First-principles data

crystal, space group, method, result
Y5Sb4Te, Immm, r2SCAN+rVV10, unscreened Drude ħω_p 3.14 eV; unscreened plasma energy (minimum over polarisation directions) 2.94 eV; lowest plasmon frequency 0.86 eV; onset of interband transitions 0.96 eV; width of the transparency window above the plasmon 0.09 eV; α_s (opaque sample) 62 %
rhombohedral ZrY2La, #160, DFT (r2SCAN), unscreened Drude ħω_p 2.75 eV; unscreened plasma energy (minimum over polarisation directions) 1.73 eV; lowest plasmon frequency 12.00 eV; quasi-static Q_LSPR (−ε_1/ε_2) at 633 nm 0.28; α_s (opaque sample) 37 %; daylight transmittance of a 10 nm film 22 %
hexagonal InK6S4, #186, r2SCAN+rVV10, unscreened Drude ħω_p 1.15 eV; unscreened plasma energy (minimum over polarisation directions) 0.91 eV; lowest plasmon frequency 0.68 eV; onset of interband transitions 0.85 eV; width of the transparency window above the plasmon 0.17 eV; α_s (opaque sample) 86 %
tetragonal Ga2IrRhSr, #119, DFT (r2SCAN), unscreened Drude ħω_p 2.38 eV; unscreened plasma energy (minimum over polarisation directions) 2.17 eV; lowest plasmon frequency 13.04 eV; quasi-static Q_LSPR (−ε_1/ε_2) at 633 nm 0.25; α_s (opaque sample) 42 %; daylight transmittance of a 10 nm film 29 %
orthorhombic La2BaTe3, #71, r2SCAN+rVV10, unscreened Drude ħω_p 3.84 eV; unscreened plasma energy (minimum over polarisation directions) 3.42 eV; lowest plasmon frequency 11.33 eV; α_s (opaque sample) 63 %; daylight transmittance of a 10 nm film 84 %; width of the hyperbolic region 0.00 eV
tetragonal IrRh3La2Si4, #115, DFT (r2SCAN), unscreened Drude ħω_p 3.96 eV; unscreened plasma energy (minimum over polarisation directions) 3.32 eV; lowest plasmon frequency 15.17 eV; α_s (opaque sample) 47 %; daylight transmittance of a 10 nm film 32 %; width of the hyperbolic region 0.00 eV
W2NiRh, Pmm2, DFT (r2SCAN), unscreened Drude ħω_p 5.53 eV; unscreened plasma energy (minimum over polarisation directions) 4.25 eV; lowest plasmon frequency 15.13 eV; α_s (opaque sample) 38 %; daylight transmittance of a 10 nm film 17 %; width of the hyperbolic region 0.00 eV
rhombohedral Ga2Zn15La2, #166, DFT (r2SCAN), unscreened Drude ħω_p 4.28 eV; unscreened plasma energy (minimum over polarisation directions) 4.02 eV; lowest plasmon frequency 12.62 eV; quasi-static Q_LSPR (−ε_1/ε_2) at 633 nm 0.09; α_s (opaque sample) 32 %; daylight transmittance of a 10 nm film 10 %
tetragonal ZnPt2Hf, #139, DFT (r2SCAN), unscreened Drude ħω_p 2.01 eV; unscreened plasma energy (minimum over polarisation directions) 1.93 eV; lowest plasmon frequency 14.75 eV; α_s (opaque sample) 44 %; daylight transmittance of a 10 nm film 17 %; width of the hyperbolic region 0.00 eV
Tc3Ir, P63/mmc, DFT (r2SCAN), unscreened Drude ħω_p 6.38 eV; unscreened plasma energy (minimum over polarisation directions) 5.70 eV; lowest plasmon frequency 11.59 eV; α_s (opaque sample) 33 %; daylight transmittance of a 10 nm film 10 %; width of the hyperbolic region 0.00 eV
tetragonal AgIrBaGe, #129, DFT (r2SCAN), unscreened Drude ħω_p 3.47 eV; unscreened plasma energy (minimum over polarisation directions) 2.32 eV; lowest plasmon frequency 10.06 eV; quasi-static Q_LSPR (−ε_1/ε_2) at 633 nm 0.09; α_s (opaque sample) 53 %; daylight transmittance of a 10 nm film 39 %
orthorhombic PbNiY, #62, DFT (r2SCAN), unscreened Drude ħω_p 3.55 eV; unscreened plasma energy (minimum over polarisation directions) 3.20 eV; lowest plasmon frequency 13.95 eV; α_s (opaque sample) 50 %; daylight transmittance of a 10 nm film 31 %; width of the hyperbolic region 0.00 eV
monoclinic Ga2ZnAu6, #12, DFT (r2SCAN), unscreened Drude ħω_p 6.48 eV; unscreened plasma energy (minimum over polarisation directions) 5.82 eV; quasi-static Q_LSPR (−ε_1/ε_2) at 633 nm 1.4; α_s (opaque sample) 22 %; daylight transmittance of a 10 nm film 26 %; width of the hyperbolic region 0.00 eV
rhombohedral PdRu2Y4, #166, DFT (r2SCAN), unscreened Drude ħω_p 3.30 eV; unscreened plasma energy (minimum over polarisation directions) 2.96 eV; lowest plasmon frequency 10.97 eV; quasi-static Q_LSPR (−ε_1/ε_2) at 633 nm 0.32; α_s (opaque sample) 41 %; daylight transmittance of a 10 nm film 27 %
hexagonal SnGaPt2, #187, DFT (r2SCAN), unscreened Drude ħω_p 7.66 eV; unscreened plasma energy (minimum over polarisation directions) 5.93 eV; lowest plasmon frequency 14.95 eV; quasi-static Q_LSPR (−ε_1/ε_2) at 633 nm 0.85; α_s (opaque sample) 33 %
hexagonal In6ZnSb2, #189, r2SCAN+rVV10, unscreened Drude ħω_p 5.40 eV; unscreened plasma energy (minimum over polarisation directions) 5.07 eV; lowest plasmon frequency 11.94 eV; quasi-static Q_LSPR (−ε_1/ε_2) at 633 nm 0.81; α_s (opaque sample) 23 %; daylight transmittance of a 10 nm film 10 %